First-principles data

1. NiSi2 in Fm-3m, (100) surface, ending in half a plane of Ni over 2 Si: DFT (r2SCAN) work function Φ 4.79 eV; vs expt.: NiSi2 (Fm-3m): work function = 5.03 eV
2. Al2O7Sb2Sr in R32: DFT (r2SCAN) theoretical lowest direct bandgap including spin-orbit interaction 3.95 eV
3. Au4Mg2SrZn in R-3m: DFT (r2SCAN) 450 nm reflectance 73 %, 550 nm reflectance 64 %, 633 nm reflectance 67 %, 650 nm reflectance 68 %
4. AgHgPS4 in Pc: DFT (r2SCAN) Froehlich coupling parameter of the electron polaron 1.18, stabilisation energy of the electron polaron 24 meV, electron polaron mass 0.38 mₑ, hole Fröhlich parameter α_h 2.04, hole polaron binding energy 42 meV, hole polaron effective mass 1.3 mₑ